DFT-r2SCAN gives Li<sub>5</sub>FeGe<sub>2</sub>O<sub>8</sub> (C2, #5) (remark: another spin order may be lower) a magnetic moment of 5.01 μB per formula unit.
PW91 predicts that the barium iron titanium oxide BaFe<sub>2</sub>TiO<sub>6</sub> (P4/mmm, #123) (remark: another spin order may be lower) has a magnetic moment of 6.41 μB per formula unit.
r2SCAN+rVV10 gives SnNb<sub>2</sub>CCl<sub>2</sub> (P-3m1, #164) a magnetic moment of 0.00 μB per formula unit.
DFT-PBEsol gives CrPd<sub>2</sub>Zn<sub>6</sub> intermetallic (C2/m, #12) (remark: another spin order may be lower) a magnetic moment of 3.75 μB per formula unit.
r2SCAN+U+rVV10 predicts that the cesium thallium manganese bromide CsTl<sub>2</sub>MnBr<sub>8</sub> (P2/m, #10) has a magnetic moment of 3.15 μB per formula unit.
DFT-r2SCAN predicts that Zr<sub>3</sub>Os<sub>2</sub>Hg<sub>2</sub> intermetallic (P4/mmm, #123) has a magnetic moment of 0.00 μB per formula unit.
DFT-HSE06 gives alpha-quartz GeO<sub>2</sub> a magnetic moment of 0.00 μB per formula unit.
r2SCAN+rVV10 gives CoCu<sub>3</sub> intermetallic (Pm-3m, #221) (remark: another spin order may be lower) a magnetic moment of 1.73 μB per formula unit.
rSCAN predicts that VSnS4 (Cmmm) (remark: another spin order may be lower) has a magnetic moment of 1.08 μB per formula unit.
DFT-r2SCAN predicts that HoFe2Ge2 (#139) (remark: 4f moments left out) has a magnetic moment of 5.27 μB per formula unit.
PBEsol+SOC gives the gold chromium telluride AuCrTe<sub>2</sub> (R-3m, #166) (remark: other calculations of this phase find no net moment) a magnetic moment of 3.03 μB per formula unit.
r2SCAN+rVV10 gives Dy<sub>3</sub>Ag<sub>6</sub>Sn<sub>5</sub> intermetallic (Immm, #71) (remark: 4f moments left out) a magnetic moment of 0.00 μB per formula unit.
DFT-HSE06 gives FeTlAl (I4mm) (remark: another spin order may be lower) a magnetic moment of 2.47 μB per formula unit.
DFT-r2SCAN gives SF<sub>2</sub> (P4<sub>2</sub>/mnm, #136) a magnetic moment of 0.00 μB per formula unit.
DFT-PBE predicts that LiSc<sub>2</sub>Al<sub>3</sub> intermetallic (R-3m, #166) has a magnetic moment of 0.00 μB per formula unit.
rev-vdW-DF2 predicts that the strontium osmium nitride Sr<sub>2</sub>OsN<sub>3</sub> (Immm, #71) has a magnetic moment of 0.00 μB per formula unit.